Computed values

Crystal & Symmetry & Functional & K0 [GPa] \\
\hline
Be4B6O12S & I-43m & r2SCAN & 207 \\